crystal	symmetry	functional	remark	result
CClF3	Cmc21	MACE-MPA-0+D3(BJ) (machine-learned potential)	doubtful: it relaxed to a cell whose proportions differ from the given one's by over 8%	cell volume (20 atoms) 334.5 Å³
Hg₈Se₃Te₅	P3m1, trigonal	SevenNet-0 (machine-learned potential)	-	cell volume 555.9 Å³; number of atoms in the cell 16
BiMnK	P4/nmm, tetragonal	DFT-r2SCAN	-	cell volume (Z = 2) 188.6 Å³; volume per atom 31.43 Å³
PbSnCo	Ima2, orthorhombic	DFT (LDA)	-	cell volume (Z = 4) 221.4 Å³
PdCoFe	P3m1, trigonal	PET-OMat-S (machine-learned potential)	-	cell volume 38.65 Å³; number of atoms in the cell 3
Sn	P6₃/mmc, hexagonal	DFT-PBE	-	cell volume (8 atoms) 293.8 Å³
GeO2	Pa-3	CHGNet 0.3.0+D3(BJ) (machine-learned potential)	-	cell volume (Z = 4) 106.7 Å³
ZnPbSSe	Pmm2, orthorhombic	PET-OMat-S (machine-learned potential)	-	cell volume 106.9 Å³; number of atoms in the cell 4
Al₂NP	R3m, rhombohedral	r2SCAN+SOC	-	cell volume (hexagonal axes) 361.2 Å³; number of formula units Z 6
BaHgS2	Pmc21	r2SCANh	-	cell volume (16 atoms) 453.9 Å³; volume per atom 28.37 Å³
Mg₃WO₄H₂S₂	P3m1, trigonal	r2SCAN+rVV10	-	cell volume 135.4 Å³; number of atoms in the cell 12
NiPt₂Y₂	Immm, orthorhombic	DFT-HSE06	-	cell volume (10 atoms) 197.4 Å³